DFT results

## C4H20MnN4Te2 (space group C2/c), V_C[0], site 8f at 0.18 0.21 0.15, C-rich
r2SCAN+rVV10 results
formation energy before geometry optimization: 8.20 eV
change in total magnetic moment: 0.0 μ_B

## MnP-type RhSb, V_Rh[0], Rh-rich
DFT (r2SCAN) results
formation energy before geometry optimization: 1.32 eV
change in total magnetic moment: 0.0 μ_B

## BaNi2P4 (space group I4/mmm), neutral Ni vacancy, Ni-rich
DFT (r2SCAN) results
formation energy before geometry optimization: 1.67 eV
change in total magnetic moment: 0.0 μ_B

## Ge2 Ho1 Pd2 (space group I4/mmm), V_Ge[0], Ge-rich
DFT (r2SCAN) results
formation energy before geometry optimization: 2.10 eV
change in the non-4f part of the net moment: 0.0 μ_B

## Ruddlesden-Popper Sr2FeO4, V_O[0], site 4c at 0 0.5 0, O-rich
r2SCAN+U results
formation energy before geometry optimization: 3.07 eV
change in total magnetic moment: 2 μ_B

## ThGe2 (thorium digermanide) (space group Cmcm), V_Th[0], Th-rich
DFT (r2SCAN) results
formation energy before geometry optimization: 4.65 eV

## Ba1 In1 Sr3 (space group P2_1/c), V_In[0], In-rich
DFT (r2SCAN) results
formation energy before geometry optimization: 1.76 eV
change in total magnetic moment: -6.2 μ_B

## eta-W6Co6C, V_C[0], C-rich
DFT (r2SCAN) results
formation energy before geometry optimization: 2.70 eV
change in total magnetic moment: 0.3 μ_B

## MgZnSeS (space group R3m), neutral S vacancy, S-rich
DFT (r2SCAN) results
formation energy before geometry optimization: 4.84 eV
change in total magnetic moment: 0.0 μ_B

## Pt3 Sc2 Si2 (space group Pbam), V_Pt[0], site 2a at 0 0 0, Pt-rich
DFT (r2SCAN) results
formation energy before geometry optimization: 3.27 eV
change in total magnetic moment: 0.0 μ_B

## Cd3 Se4 Zn1 (space group P-43m), V_Cd[0], Cd-rich
r2SCAN+rVV10 results
formation energy before geometry optimization: 4.00 eV

## YbOCl (ytterbium oxychloride) (space group R-3m), V_Cl[0], Cl-rich
r2SCAN+rVV10 results
formation energy before geometry optimization: 2.62 eV
change in total magnetic moment: -1 μ_B